DFT results

## tetragonal intermetallic SrHfPd₂ (space group No. 123)
RPA@r2SCAN results
formation energy: -0.6 eV per atom

## hexagonal intermetallic LaMg₂Cu₉ (space group No. 194)
DFT-r2SCAN results
permittivity at 633 nm (ε1): -12
permittivity at 633 nm (ε2): 10

## hexagonal molybdenum(IV) telluride (space group No. 187), tellurium-site antimony, Wyckoff site 2h, x = 1/3, y = 2/3, z = 0.08, optimal growth conditions for forming this defect
r2SCAN+rVV10 with HSE06 band edges results
remark: further charges may be stable
formation energy with Fermi level at valence band top (charge 0): 1.16 eV
formation energy with Fermi level at valence band top (charge -1): 1.29 eV

## P4̄m2 AlInP₂(100) [zincblende (110)]/F4̄3m cadmium sulfide (110)
r2SCAN+rVV10 results
work of separation: 1.70 J/m²
shortest distance across: 2.32 Å
interface dipole: 0.177 eV

## triclinic Rb₂Zn(H₂P₂O₇)₂·2H₂O (space group No. 2)
DFT-r2SCAN results
theoretical band gap: 5.8 eV

## monoclinic silver metaborate (space group No. 15)
r2SCAN+rVV10 results
elastic constant (C44): 3.7 GPa
elastic constant (C55): 60.1 GPa
elastic constant (C66): 16.0 GPa
elastic constant (C15): 51.9 GPa
elastic constant (C25): 10.4 GPa
elastic constant (C35): -57.4 GPa

## Rb2AgInCl6 (space group R-3)
r2SCAN+rVV10 results
formation energy: -1.7 eV per atom

## orthorhombic strontium zinc oxide (SrZn₂O₃) (space group No. 71), oxygen-site nitrogen, Wyckoff 4j, x = 0.5, y = 0, z = 0.2
r2SCAN with HSE06 band edges results
zero phonon line (electron capture at charge 0): 1.72 eV
relaxation energy (electron capture at charge 0): 0.81 eV
mean phonon energy (electron capture at charge 0): 51 meV
lower bound on the Huang Rhys factor (electron capture at charge 0): 16.0
classical barrier to nonradiative capture (electron capture at charge 0): 0.25 eV
emission peak if radiative (electron capture at charge 0): 0.91 eV

## hexagonal perovskite rubidium nickel trichloride
r2SCAN+U results
Curie Weiss temperature: -21 K
expt.: Curie-Weiss temperature -100 K (polycrystal, magnetic susceptibility)

## Rh3CuIn4 (space group I4/mmm)
DFT-r2SCAN results
unscreened plasma energy of free electrons: 4.78 eV
least unscreened plasma energy over polarisations: 4.62 eV
lowest plasmon: 12.46 eV
plasmonic quality −ε1/ε2 at 633 nm: 0.19
sunlight absorbed by an opaque piece: 43 %
daylight through a 10 nm film: 39 %

## rhombohedral Rb₃H₆TeO₆Cl₃ (space group No. 167)
DFT-r2SCAN results
nearest neighbours (H–O): 0.98 Å
nearest neighbours (Te–O): 1.93 Å
nearest neighbours (H–Cl): 2.15 Å
nearest neighbours (Rb–O): 3.01 Å

## Sn(AsO4)F (space group Pnma)
DFT-r2SCAN results
electrons per atom (filled shells, As 4p): 1.2
band centre from the valence band top (filled shells, As 4p): -4.47 eV
electrons per atom (filled shells, O 2p): 5.0
band centre from the valence band top (filled shells, O 2p): -2.05 eV
electrons per atom (filled shells, F 2p): 5.6
band centre from the valence band top (filled shells, F 2p): -3.80 eV

## trigonal InAl₅PSb₅ (space group No. 156)
SCAN results
remark: doubtful: it includes the strain energy of another functional's geometry
formation energy: -0.2 eV per atom

## rocksalt manganese mononitride (space group No. 225)
r2SCAN + SOC results
magnetic anisotropy constant: -1.08 MJ/m³
magnetic anisotropy energy: -0.12 meV per magnetic atom

## monoclinic praseodymium holmium sulfide (PrHo₃S₆) (space group No. 11), T = 600 K
DFT-r2SCAN results
lattice thermal conductivity (a): 1.4 W/(m K)
lattice thermal conductivity (b): 2.2 W/(m K)
lattice thermal conductivity (c): 1.8 W/(m K)

## α-quartz BeF2 (space group P3121), (10-11) surface
r2SCAN+rVV10 results
surface ionization energy: 9.4 eV

## hexagonal intermetallic Zr₃Pd₂CuAl₃ (space group No. 189)
DFT-r2SCAN results
unscreened plasma energy of free electrons: 2.69 eV
least unscreened plasma energy over polarisations: 1.85 eV
lowest plasmon: 15.69 eV
plasmonic quality −ε1/ε2 at 633 nm: 0.02
sunlight absorbed by an opaque piece: 41 %
daylight through a 10 nm film: 18 %

## orthorhombic intermetallic SrNiRh (space group No. 74)
DFT-r2SCAN results
shear modulus: 41.7 GPa
Young's modulus: 109 GPa
Poisson ratio: 0.31
density: 7.76 g/cm³
hydrostatic bulk modulus: 97.5 GPa
universal anisotropy index: 0.11

## orthorhombic hafnium tantalum carbide (Hf₂TaC₃) (space group No. 62)
DFT-r2SCAN results
elastic constant (C11): 562 GPa
elastic constant (C12): 118 GPa
elastic constant (C13): 152 GPa
elastic constant (C22): 598 GPa
elastic constant (C23): 118 GPa
elastic constant (C33): 564 GPa

## tetragonal intermetallic Sc₄OsHg₃ (space group No. 123)
DFT-r2SCAN results
theoretical band gap with spin-orbit coupling: 0.00 eV

## Cr3O5 (space group C2/c)
r2SCAN+U results
resistivity times mean free path along worst axis: 600 ×10⁻¹⁶ Ω m²
spin polarisation of current: 100 %

## tetragonal bismuth aluminum sulfide (BiAl₂S₄) (space group No. 126), small electron polaron
DFT-r2SCAN results
trapping energy: 0.44 eV
level below conduction band: 1.31 eV
distortion energy: 0.87 eV

## orthorhombic zinc tin oxide (Zn₃SnO₅) (space group No. 31)
r2SCAN+rVV10 results
density: 6.26 g/cm³
energy above competing phases: 13 meV/atom
cohesive energy: 4.28 eV/atom

## cubic Li₃Ti₄Ir₄CuSi₄ (space group No. 215), temperature: 300
Boltzmann equation in PET-OMat, on a structure that the potential relaxed and DFT didn't results
share of the heat-carrying phonons' scattering that is by four-phonon collisions at 300 K by the Boltzmann equation in a learned potential: 13.0 %
free path beyond which half of the heat is carried at 300 K by the Boltzmann equation in a learned potential: 37.9 nm
lattice thermal conductivity along a at 300 K by the Boltzmann equation in a learned potential: 5.79 W/(m K)
lattice thermal conductivity along b at 300 K by the Boltzmann equation in a learned potential: 5.79 W/(m K)
lattice thermal conductivity along c at 300 K by the Boltzmann equation in a learned potential: 5.79 W/(m K)